Computed values

Formula & Space group & System & Theory & Remark & Result \\
\hline
AlAs & - & nearest-neighbor Va$_{As}$–Be$_{Al}$ pair & r2SCAN meta-GGA & - & transition level above valence band (+2/0) 0.41 eV; transition level above valence band (0/-1) 1.50 eV \\
zircon-type HfSiO$_{4}$ & - & nearest-neighbor B$_{Si}$–Al$_{Si}$ pair & PBE0 & Al_Si–B_Si can rearrange into a lower defect & transition level above valence band (0/-1) 1.72 eV; transition level above valence band (-1/-2) 1.84 eV \\
HgBeSe$_{2}$ & I-42d, No. 122 & N$_{Se}$ & HSE06 hybrid DFT & - & transition level above valence band (+1/-1) 0.33 eV; transition level below conduction band (+1/-1) 1.53 eV \\
RbC$_{4}$N$_{5}$ & P2$_{1}$/c, No. 14 & Va$_{C}$, reduced coordinates (0.45, 0.74, 0.65), position 4e & r2SCAN with HSE06 band edges & - & transition level above valence band (+1/0) 0.95 eV; transition level below conduction band (+1/0) 4.04 eV; transition level above valence band (0/-1) 4.05 eV; transition level below conduction band (0/-1) 0.94 eV \\
chalcopyrite CuGaTe$_{2}$ & - & Ga$_{Cu}$ & r2SCAN+rVV10 with HSE06 band edges & further charges may be stable & transition level above valence band (+2/0) 0.69 eV; transition level below conduction band (+2/0) 0.71 eV \\
anti-Ruddlesden-Popper Ca4Sb2O & I4/mmm & interstitial Ca & HSE06 hybrid DFT & further charges may be stable & transition level above valence band (+2/+1) 1.51 eV; transition level below conduction band (+2/+1) 0.03 eV; transition level above valence band (+1/0) 1.54 eV; transition level below conduction band (+1/0) 0.00 eV \\
CsNa$_{8}$B$_{21}$O$_{36}$ & I-4, No. 82 & Va$_{O}$, 8g site at (0.1, 0.79, 0.96) & HSE06 hybrid DFT & further charges may be stable & transition level above valence band (+2/0) 3.84 eV; transition level below conduction band (+2/0) 2.71 eV \\
Sc$_{2}$TeSe$_{2}$ & Immm, No. 71 & F$_{Se}$ & r2SCAN+rVV10 with HSE06 band edges & - & transition level above valence band (+1/0) 1.32 eV; transition level below conduction band (+1/0) 0.02 eV \\